Computed values

r2SCAN+rVV10 with HSE06 band edges gives Pm-3m SmRh(111) on Pnma ThSe2(001) (remark: this method failed a lab check: a barrier's change between two metals on one substrate; 4f levels left out) an n-type Schottky barrier of 0.00555 eV and a p-type Schottky barrier of 1.05 eV.

r2SCAN with HSE06 band edges predicts that PdSi on a Si(001) substrate, with La segregated at the interface (remark: this method failed its lab check) has an n-type Schottky barrier of 0.36 eV and a p-type Schottky barrier of 0.75 eV.

r2SCAN+rVV10 with HSE06 band edges predicts that a MnPt(101)/CaGa4O7(100) Schottky contact (remark: this method failed a lab check: a barrier's change between two metals on one substrate) has an n-type Schottky barrier of 1.54 eV and a p-type Schottky barrier of 2.94 eV.

r2SCAN with HSE06 band edges predicts that HfSi2 on InGaAs2(110) (remark: this method failed a lab check: a barrier's change between two contacts on one III–V crystal; this method failed a lab check: a barrier's change between two nitrides or other such compounds on Si or Ge) has an n-type Schottky barrier of 0.11 eV and a p-type Schottky barrier of 0.41 eV.

r2SCAN+rVV10 with HSE06 band edges predicts that an AlB2(10-12)/BiCuS2(001) Schottky contact (remark: this method failed a lab check: a barrier's change between two metals on one substrate) has an n-type Schottky barrier of 0.235 eV and a p-type Schottky barrier of 0.967 eV.

r2SCAN+rVV10 with HSE06 band edges predicts that single-layer h-BN/W(111) has an n-type Schottky barrier of 2.083 eV and a p-type Schottky barrier of 3.538 eV.

r2SCAN+rVV10 with HSE06 band edges predicts that P63/mmc MnSb(10-10) on Fm-3m NaBr(110) (remark: this method failed a lab check: a barrier's change between two metals on one substrate) has an n-type Schottky barrier of 2.05 eV and a p-type Schottky barrier of 3.29 eV.

r2SCAN with HSE06 band edges predicts that Mo3Os on a diamond(110) substrate (remark: this method failed its lab check) has an n-type Schottky barrier of 4.32 eV and a p-type Schottky barrier of 0.98 eV.

r2SCAN+rVV10 with HSE06 band edges gives single-layer PtTe2/Ti3C2Cl2 (remark: this method failed a lab check: a barrier's change between two contacts, against spectra) an n-type Schottky barrier of 0.706 eV and a p-type Schottky barrier of -0.055 eV.

r2SCAN+rVV10 with HSE06 band edges gives an Al(100)/BaGeO3(001) Schottky contact (remark: this method failed a lab check: a barrier's change between two metals on one substrate) an n-type Schottky barrier of 0.63 eV and a p-type Schottky barrier of 4.88 eV.

r2SCAN with HSE06 band edges predicts that AuCu3 on a 3C-SiC(001) substrate (remark: this method failed its lab check) has an n-type Schottky barrier of 0.61 eV and a p-type Schottky barrier of 1.61 eV.

r2SCAN+rVV10 with HSE06 band edges gives Pm-3m CoGa(110) on I4/mcm AgAuF4(110) (remark: this method failed a lab check: a barrier's change between two metals on one substrate) an n-type Schottky barrier of 1.41 eV and a p-type Schottky barrier of 0.89 eV.

r2SCAN+rVV10 with HSE06 band edges predicts that a CuTe(001)/B(10-11) Schottky contact (remark: this method failed a lab check: a barrier's change between two metals on one substrate) has an n-type Schottky barrier of 1.73 eV and a p-type Schottky barrier of 0.32 eV.

r2SCAN with HSE06 band edges gives PtGe on a GaSb(110) substrate (remark: this method failed a lab check: a barrier's change between two contacts on one III–V crystal; this method failed a lab check: a barrier's change between two nitrides or other such compounds on Si or Ge) an n-type Schottky barrier of 0.429 eV and a p-type Schottky barrier of 0.108 eV.

r2SCAN+rVV10 with HSE06 band edges predicts that Ru(0001) on top of orthorhombic perovskite-structured YAlO3(100) has an n-type Schottky barrier of 3.45 eV.

r2SCAN+rVV10 with HSE06 band edges gives a NiSb(10-11)/LaSeF(10-10) Schottky contact (remark: this method failed a lab check: a barrier's change between two metals on one substrate) an n-type Schottky barrier of 0.528 eV and a p-type Schottky barrier of 1.92 eV.